DFT results

* zircon-type scandium vanadate: HSE06 hybrid DFT conventional cell volume 281.6 Å³, number of atoms in the cell 24, volume per atom 11.73 Å³
* Cs2Na2TiTe4 [C222]: r2SCAN+rVV10 volume of the unit cell (Z = 2) 743.9 Å³